First-principles data

We ran DFT (r2SCAN) on LiRhCd2 (Fm-3m) and found that its hull distance is 0.0 meV atom⁻¹, its cohesive energy of the solid is 2.58 eV atom⁻¹, its DOS(EF) is 0.33 per eV per atom, its bare linear specific-heat coefficient γb is 3.12 mJ/(mol K²) and its ρ is 8.41 g/cm³.
We ran DFT (r2SCAN) on SrPt2Zn2 (I4/mmm) and found that its hull distance is 11 meV atom⁻¹, its cohesive energy of the solid is 3.97 eV atom⁻¹, its DOS(EF) is 0.29 per eV per atom, its bare linear specific-heat coefficient γb is 3.35 mJ/(mol K²), its ρ is 10.4 g/cm³ and its ΔEf with SOC is -0.723 eV atom⁻¹.
When ZrVAg (P4/nmm) is calculated with DFT (r2SCAN), the hull distance is 84 meV atom⁻¹, the cohesive energy of the solid is 4.41 eV atom⁻¹, the DOS(EF) is 0.85 per eV per atom, the bare linear specific-heat coefficient γb is 6.00 mJ/(mol K²) and the ρ is 7.65 g/cm³.
We ran DFT (r2SCAN) on Ba3In2Ge2 (C2/m) and found that its hull distance is 80 meV atom⁻¹, its cohesive energy of the solid is 3.28 eV atom⁻¹, its DOS(EF) is 0.48 per eV per atom, its bare linear specific-heat coefficient γb is 7.98 mJ/(mol K²) and its ρ is 5.47 g/cm³.
When Mn3NiAl4 (P4/mmm) is calculated with DFT (r2SCAN), the hull distance is 5 meV atom⁻¹, the cohesive energy of the solid is 4.00 eV atom⁻¹, the DOS(EF) is 0.40 per eV per atom, the bare linear specific-heat coefficient γb is 7.60 mJ/(mol K²) and the ρ is 5.18 g/cm³.
When CoRu3 (P-6m2) is calculated with DFT (r2SCAN), the hull distance is 108 meV atom⁻¹, the cohesive energy of the solid is 5.80 eV atom⁻¹, the DOS(EF) is 0.81 per eV per atom, the bare linear specific-heat coefficient γb is 7.64 mJ/(mol K²) and the ρ is 11.62 g/cm³.
We ran DFT (r2SCAN) on Pd3Sb (I4/mmm) and found that its hull distance is 46 meV atom⁻¹, its cohesive energy of the solid is 4.09 eV atom⁻¹, its DOS(EF) is 0.26 per eV per atom, its bare linear specific-heat coefficient γb is 2.40 mJ/(mol K²), its ρ is 11.26 g/cm³ and its ΔEf with SOC is -0.373 eV atom⁻¹.
We ran DFT (r2SCAN) on FeCoSb6 (C2/m) and found that its hull distance is 26 meV atom⁻¹, its cohesive energy of the solid is 3.13 eV atom⁻¹, its DOS(EF) is 0.05 per eV per atom, its bare linear specific-heat coefficient γb is 0.96 mJ/(mol K²), its ρ is 7.41 g/cm³ and its ΔEf with SOC is -0.041 eV atom⁻¹.